With r²SCAN+rVV10, we obtain for LiBePdBr$_5$ (No. 8) a ΔE$_f$ of -0.96 eV per atom.